r2SCAN gives CaMgPd4Sn2 in R-3m an electron occupation of the 4d subshell per palladium atom of 9.5, a normalized first moment of the occupied Pd 4d projected density of states about E_F of -3.22 eV, an electron occupation of the 5s subshell per tin atom of 1.5, a normalized first moment of the occupied Sn 5s projected density of states about E_F of -7.94 eV, an electron occupation of the 5p subshell per tin atom of 3.1 and a normalized first moment of the occupied Sn 5p projected density of states about E_F of -3.29 eV. r2SCAN predicts that Ga5CoYb in P4/mmm, no. 123 has a mean force-constant self-term for Yb of 163 N/m, a mean force-constant self-term for Co of 160 N/m and a mean force-constant self-term for Ga of 99 N/m.